Q: What does GGA-PBEsol give for intermetallic AlCoMoNi [Pmmm]?
A: The lowest optical phonon at the zone centre (negative if imaginary) is 91.01 cm⁻¹.

Task: estimate the r²SCAN result for MgZn$_{4}$O$_{5}$ (magnesium zinc oxide) [I4/m].
Answer: lowest optical phonon at the zone centre (negative if imaginary) 153.0 cm⁻¹

Task: estimate the PET-OMat-S (machine-learned potential) result for CaPb$_{2}$SnTe$_{4}$ (calcium lead tin telluride) [P2/m] (uniaxially strained by -1.2% along [001]).
Answer: lowest optical phonon at the zone centre (negative if imaginary) 12.75 cm⁻¹

Q: What does WC give for CsYIn2Br6 [R3]?
A: The lowest optical phonon at the zone centre (negative if imaginary) is 29.41 cm⁻¹.

Q: What does r²SCAN give for RbKCa$_{2}$P$_{2}$ (rubidium potassium calcium phosphide) [P4mm]?
A: The lowest optical phonon at the zone centre (negative if imaginary) is 51.42 cm⁻¹, the mean lattice thermal conductivity at 300 K is 1.626 W/(m K), the lattice thermal conductivity across the c axis at 300 K is 2.067 W/(m K), the lattice thermal conductivity along the c axis at 300 K is 0.742 W/(m K) and the mean lattice thermal conductivity at 300 K with a single isotope of each element is 1.639 W/(m K).

Task: estimate the r²SCAN result for Cd2ZnO3 [Cc].
Answer: lowest optical phonon at the zone centre (negative if imaginary) 50.85 cm⁻¹

Q: What does GGA-PBEsol give for MAX-phase Zr$_{2}$InN (uniaxially strained by +0.75% along [0001])?
A: The lowest optical phonon at the zone centre (negative if imaginary) is 64.82 cm⁻¹.

Q: What does PET-OMat-S (machine-learned potential) give for intermetallic LaHf$_{2}$In$_{3}$ [P4/mmm]?
A: The lowest optical phonon at the zone centre (negative if imaginary) is 60.15 cm⁻¹.